1. LaLuTa2O8 [C2]: r2SCAN mean distance from the La site to its 8 nearest neighbours 2.471 Å